* Cu2PSe4F (C2): r²SCAN+rVV10 formation energy from the elements -0.41 eV/atom
* MgGe2VO6 (P21/c): r²SCAN+U formation energy from the elements -2.23 eV/atom
* ZrRhPdPt (Pmmm, orthorhombic): TPSS formation energy from the elements -0.87 eV/atom
* Sc2Ru3Sn2 (I4/mmm, tetragonal): r²SCAN formation energy from the elements -0.36 eV/atom
* rock-salt thulium monotelluride, 4f electrons treated as valence: PBE+U formation energy from the elements -1.59 eV/atom
* CeAu2In4 (Pnma, orthorhombic): r²SCAN formation energy from the elements -0.53 eV/atom
* Pm3TmS6 (R-3, rhombohedral): r²SCAN+rVV10 formation energy from the elements -2.38 eV/atom
* KAg2FeV2O8 (P-3, trigonal): r²SCAN+U formation energy from the elements -1.84 eV/atom
* LaIrPdSb2 (P4/nmm): r²SCAN formation energy from the elements -0.92 eV/atom
* LaNi3Al9 (R32, rhombohedral): r²SCAN formation energy from the elements -0.51 eV/atom
* Bi2MnSnS6 (P21/c): r²SCAN+rVV10 formation energy from the elements -0.58 eV/atom
* La2OS2 (Cmc21, orthorhombic): r²SCAN formation energy from the elements -2.97 eV/atom
* AuInTe4 (C2/m, monoclinic): LDA (remark: doubtful: it includes the strain energy of another functional's geometry) formation energy from the elements -0.13 eV/atom
* Ti3Co (I-42m, tetragonal): r²SCAN formation energy from the elements -0.12 eV/atom
* CsSnSb (P3m1, trigonal): TM formation energy from the elements -0.37 eV/atom
* TaCr2C2As (P63/mmc, hexagonal): r²SCAN formation energy from the elements -0.34 eV/atom
* Au2In2C3 (R3m, rhombohedral): WC (remark: doubtful: it includes the strain energy of another functional's geometry) formation energy from the elements 1.35 eV/atom
* Mg3BiN (P63/mmc, hexagonal): r²SCAN formation energy from the elements -0.64 eV/atom
* ScInSeS (R3m, rhombohedral): r²SCAN formation energy from the elements -1.42 eV/atom
* YPd4As2 (P42/mnm): r²SCAN formation energy from the elements -0.77 eV/atom
* MgAg3Ga7 (P3m1, trigonal): r²SCAN formation energy from the elements 0.04 eV/atom
* Cu2NiO2 (P-3m1, trigonal): WC formation energy from the elements -0.47 eV/atom
* 1T-ZrSe2 (P-3m1): rev-vdW-DF2 formation energy from the elements -1.37 eV/atom
* CaBi2 (Cmcm, orthorhombic): r²SCAN+rVV10, corrected for spin-orbit coupling formation energy from the elements -0.63 eV/atom